First-principles data

compound  symmetry  system  method  remark  result  expt.
ordered Cd0.5Hg0.5S0.5Se0.5  P3m1, no. 156  (11-20)-oriented surface, film thickness 6.4 Å  DFT (LDA)  -  surface energy σ 0.44 J m⁻²  -
Ti6FeP2  P-62m  -  DFT-r2SCAN  -  principal component of the electric field gradient at the iron site 9.48 ×10²¹ V/m²; iron electric field gradient (EFG) asymmetry parameter 0.02; principal component of the electric field gradient at the phosphorus site 0.33 ×10²¹ V/m²; phosphorus electric field gradient (EFG) asymmetry parameter 0.18  -
RbFeS2O8  P-3, no. 147  -  PBEsol+U  not the ground state  largest local magnetic moment (spin contribution) 4.285 Bohr magnetons  -
Cs  Im-3m, no. 229  -  DFT (LDA)  from a calculation that gave no moduli  elastic stiffness c11 2.8 GPa; elastic stiffness c12 2.3 GPa; elastic stiffness c13 2.3 GPa; elastic stiffness c33 2.8 GPa; elastic stiffness c44 1.9 GPa; elastic stiffness c66 1.9 GPa  C11 2.47 GPa (bcc, single crystal, 78 K), C12 2.06 GPa (cubic, single crystal, 78 K), C44 1.48 GPa (bcc, single crystal, 78 K)